DFT results

Task: estimate the r2SCAN result for plutonium disilicide (P6/mmm).
Answer: unit cell volume 56.34 Å³ and number of formula units Z 1

Q: What does PBEsol give for Y2ZnNi3 (R-3m)?
A: The unit cell volume (hexagonal axes) is 279.9 Å³ and the number of atoms in the cell is 18.

Q: What does PBE give for AuCu I?
A: The unit cell volume is 30.00 Å³ and the number of atoms in the cell is 2.

Q: What does vdW-DF3-opt2 give for CsRbLi2Hg2S4 (Cmm2)?
A: The unit cell volume is 523.9 Å³ and the number of atoms in the cell is 20.

Task: estimate the OFR2 result for Nb6PdPt (Pm-3).
Answer: unit cell volume (Z = 1) 135.9 Å³

Q: What does MACE-MPA-0 (machine-learned potential) give for Pb2ZrNbO6 (R3m)?
A: The unit-cell volume (hexagonal axes) is 444.8 Å³, the number of formula units Z is 3 and the volume per atom is 14.83 Å³.

Q: What does r2SCAN+SOC give for Sc4RuAg3 (P4/mmm)?
A: The cell volume (8 atoms) is 151.6 Å³.

Task: estimate the r2SCAN result for AuGaS2 (I-42d).
Answer: volume of the conventional unit cell (Z = 4) 338.4 Å³ and volume per atom 21.15 Å³